Simulation summary

r2SCAN run on La2FeN2 (space group I4/mmm) finished: shear modulus = 63 GPa, elastic modulus = 159 GPa
r2SCAN+U+rVV10 run on NiRuCl6 (space group P-31c) finished: shear modulus = 14 GPa, elastic modulus = 35 GPa
r2SCAN+rVV10 run on C14H19N3 (space group P21) finished: shear modulus = 4.5 GPa, elastic modulus = 12.0 GPa, lateral contraction ratio ν = 0.33, theoretical density = 1.25 g cm⁻³, bulk modulus −V(∂P/∂V) = 11.3 GPa, A_U = 1.6
r2SCAN run on MgTaCoRu (space group F-43m) finished: shear modulus = 102 GPa, elastic modulus = 257 GPa, lateral contraction ratio ν = 0.26, theoretical density = 10.6 g cm⁻³, bulk modulus −V(∂P/∂V) = 178 GPa, A_U = 0.00
r2SCAN+rVV10 run on C18H12Dy2O14 (space group P-1) finished: shear modulus = 13.7 GPa, elastic modulus = 36.3 GPa, lateral contraction ratio ν = 0.33, theoretical density = 2.64 g cm⁻³, bulk modulus −V(∂P/∂V) = 25.7 GPa, A_U = 4.7
r2SCAN run on Ni2PtCu5 (space group I4/mmm) finished: shear modulus = 65.4 GPa, elastic modulus = 176 GPa, lateral contraction ratio ν = 0.35, theoretical density = 11.2 g cm⁻³, bulk modulus −V(∂P/∂V) = 191 GPa, A_U = 1.5
r2SCAN run on BaNi2Si2 (space group Cmcm) finished: shear modulus = 41 GPa, elastic modulus = 102 GPa
PBEsol run on Ti3Si (space group Cmcm) finished: shear modulus = 56 GPa, elastic modulus = 148 GPa
r2SCAN run on Ba3Pt2Sn7 (space group Cmmm) finished: shear modulus = 28.3 GPa, elastic modulus = 72.6 GPa, lateral contraction ratio ν = 0.28, theoretical density = 7.86 g cm⁻³, bulk modulus −V(∂P/∂V) = 55.6 GPa, A_U = 0.10
r2SCAN run on AgPt2Te3 (space group P-3m1) finished: shear modulus = 19.9 GPa, elastic modulus = 52.8 GPa, lateral contraction ratio ν = 0.33, theoretical density = 9.92 g cm⁻³, bulk modulus −V(∂P/∂V) = 49.1 GPa, A_U = 1.9
r2SCAN+rVV10 run on CsTeSe3 (space group P21/c) finished: shear modulus = 9 GPa, elastic modulus = 23 GPa
r2SCAN+U+rVV10 run on Mo2O5 (space group Pmmn) finished: shear modulus = 47.9 GPa, elastic modulus = 127 GPa, lateral contraction ratio ν = 0.33, theoretical density = 4.75 g cm⁻³, bulk modulus −V(∂P/∂V) = 116 GPa, A_U = 1.3